DFT results

the study of adsorption in HSE06 (starting from r2SCAN's structures) predicts that the (100) surface plane of Ga₄V₂O₉ (C2/m) has an adsorption energy E_ads of H₂O calculated with the HSE06 hybrid functional of -0.68 eV, an adsorption energy E_ads of NH₃ calculated with the HSE06 hybrid functional of -0.98 eV and an adsorption energy of H₂O relative to that of NH₃ at the HSE06 level of 0.29 eV.